[GGA-PBEsol] KSiO2H [Cmcm] (remark: doubtful): lattice constant b = 10.17 Å